First-principles data

| Crystal | Space group | Case | Method | Result |
|---|---|---|---|---|
| erniggliite (Tl2SnAs2S6) | - | conduction electrons | r2SCAN+SOC | Seebeck coefficient at 300 K and a carrier concentration of 1e+18 cm⁻³ -370 μV K⁻¹; Seebeck coefficient at 300 K and a carrier concentration of 1e+19 cm⁻³ -184 μV K⁻¹; Seebeck coefficient at 300 K and a carrier concentration of 1e+20 cm⁻³ -55 μV K⁻¹; Seebeck coefficient at 300 K and a carrier concentration of 1e+21 cm⁻³ -28 μV K⁻¹ |
| Mg5Rh6Sb | Immm, orthorhombic | (001) surface plane | r²SCAN | E_surf 1.7 J m-2 |